Computed values

At the DFT-r2SCAN level, monoclinic Ga3SbS3 (space group Cm, no. 8) shows a conventional cell volume of 352.6 Å³, a number of formula units Z of 2 and a volume per atom of 25.19 Å³.